{"formula": "ScGe3", "sg": "Cmcm", "xc": "r2SCAN", "plasma energy ħω_p [eV]": 5.31, "rms electron group velocity at EF [×10⁵ m/s]": 7.96, "bulk resistivity × electron mean free path [×10⁻¹⁶ Ω m²]": 14.9, "plasma frequency along the direction where it is lowest [eV]": 3.44, "maximum Drude plasma frequency [eV]": 6.16, "ρλ along the most favorable axis [×10⁻¹⁶ Ω m²]": 11.6}
{"formula": "Ag₂GeMgS₄", "sg": "I4̄, no. 82", "xc": "r2SCAN", "energy separation between the two highest valence bands [eV]": 0.15}
{"formula": "F₂Pd", "sg": "P3₁21, no. 152", "xc": "r2SCAN", "mh* (ab plane) [mₑ]": 5.2, "mh* along c [mₑ]": 4.5}
{"formula": "barysilite (MnO₂₁Pb₈Si₆)", "xc": "r2SCAN+U", "electron eff. mass (ab plane) [mₑ]": 2.1, "effective electron mass in the c direction [mₑ]": 1.8}
{"formula": "SrFeRhAs2", "sg": "F222", "case": "F222 order", "xc": "PBEsol+DMFT", "largest persistent d-electron local moment in the paramagnet [μ_B]": 0.348, "largest unscreened (instantaneous) d-shell local moment [μ_B]": 1.812, "quasi-particle mass in units of the bare band mass": 1.267}
{"formula": "B₂GaNP₂", "sg": "P3m1, no. 156", "xc": "PBEsol", "conduction-band effective mass [mₑ]": 0.24}
{"formula": "BaBi₂Zn₂", "sg": "P3̄m1, no. 164", "case": "(101̄1) surface plane, 7.2 Å thick", "xc": "PBEsol", "calculated Eg [eV]": 0.0}
{"formula": "monoclinic HfO2", "sg": "P21/c", "case": "C on O's site next to Lu on Hf's site", "xc": "HSE06", "remark": "shallow levels aren't counted", "q_min (most negative stable charge) [e]": -3}
{"formula": "CaCuP", "sg": "P63/mmc", "case": "(10-13) surface", "xc": "r2SCAN", "E_surf [J m⁻²]": 1.1}
{"formula": "HfIn₅Ru", "sg": "P4/mmm, no. 123", "xc": "r2SCAN", "unscreened plasma energy of the conduction electrons [eV]": 4.72, "minimum unscreened plasma energy over polarizations [eV]": 4.22, "lowest plasmon excitation energy [eV]": 12.68, "absorptance averaged over the solar spectrum in the opaque limit [%]": 45, "daylight transmittance of a 10 nm film [%]": 27, "width of the energy range where the principal components of Re ε differ in sign [eV]": 0.00}
{"formula": "MgSb2F12", "sg": "P-1", "xc": "r2SCAN+rVV10", "elastic tensor component C24 [GPa]": 1.7, "elastic tensor component C25 [GPa]": -1.2, "elastic tensor component C26 [GPa]": 0.3, "elastic tensor component C34 [GPa]": -0.1, "elastic tensor component C35 [GPa]": -3.0, "elastic tensor component C36 [GPa]": 1.0}
{"formula": "GaHfPt", "sg": "P6̄2c, no. 190", "xc": "r2SCAN", "DOS at EF [per eV per atom]": 0.34}
{"formula": "BNiTa", "sg": "Pnma, no. 62", "case": "(210) surface plane, ISPIN = 1", "xc": "r2SCAN", "E_surf [J m⁻²]": 3.1}
{"formula": "FeK₂O₄Sr", "sg": "I4̄, no. 82", "xc": "r2SCAN+U", "E above hull [meV per atom]": 66, "D_calc [g/cm³]": 3.44}
{"formula": "ordered Rb₀.₅K₀.₅CuSe", "sg": "P3̄m1, no. 164", "xc": "LDA", "conduction-band effective mass [mₑ]": 0.10}
{"formula": "α-Al₂O₃", "sg": "R3̄c, no. 167", "case": "Ga–O complex (Ga_{Al}–Oᵢ)", "xc": "HSE06", "binding energy of the complex for Fermi energy at mid-gap (positive = bound) [eV]": 0.03, "binding energy of the complex for neutral pair from neutral constituents (positive = bound) [eV]": 0.03}
{"formula": "β-W(110) on a Lu₂Sn₂O₇(110) substrate", "xc": "r2SCAN+rVV10", "shortest film–substrate distance [Å]": 1.86, "interface dipole barrier [eV]": 0.366}
{"formula": "FMn₂O₃", "sg": "Amm2, no. 38", "xc": "r2SCAN + SOC", "MAE density [MJ/m³]": 1.85, "magnetocrystalline anisotropy (MCA) [meV per magnetic atom]": 0.36}
{"formula": "interface between ZrVSi and CdSe(0001)", "xc": "r2SCAN", "interface energy [J m⁻²]": -0.63}
{"formula": "SrCu2P4", "sg": "Fddd", "xc": "r2SCAN", "absolute value of the nuclear quadrupole coupling constant of copper [MHz]": 8.78, "max. NQR freq. (Cu) [MHz]": 4.85, "electric field gradient Vzz at P [×10²¹ V/m²]": -10.2, "(Vxx − Vyy)/Vzz at the P site": 0.74}
{"formula": "α-quartz SiO2", "sg": "P3221", "case": "S on O's site next to interstitial Cu", "xc": "HSE06", "remark": "S_O–Cu_i(+2) is lower with its parts further apart", "(2+/+) double donor level above the valence band [eV]": 1.31, "(2+/+) double donor level below the conduction band [eV]": 6.47}
{"formula": "BaGeS₃", "sg": "P2₁/c, no. 14", "xc": "HSE06", "minimum vertical separation between the two lowest conduction bands near the CBM (HSE06, up to 5 eV) [eV]": 0.05}
{"formula": "Ag₂Na₃O₆Tl", "sg": "C2/m, no. 12", "xc": "r2SCAN+rVV10", "mean atomic volume [Å³ per atom]": 13}
{"formula": "c-BN", "case": "Cu interstitial (Cuᵢ)", "xc": "HSE06", "(+/0) donor level above the valence band [eV]": 4.50, "(+/0) donor level below the conduction band [eV]": 1.30}